Calculated properties

compound; space group; theory; remark; formation energy referenced to the I4/mmm phases of Rb₂RuO₂Cl₄ and K₂RuO₂Cl₄ [meV atom⁻¹]
KRbRuO2Cl4; I-4m2; PBEsol; doubtful: the cell and its end members may not have kept one structure; 2.167